Computed values

Compound; Case; Functional; Relative energy ΔE of the rutile-type structure (RPA) [meV/atom]; Unsigned energy difference vs. the rutile (C4) structure type within the RPA [meV/atom]
β-strontium dibromide; type: rutile; the RPA on a second structure type (on r2SCAN's orbitals); 35; 35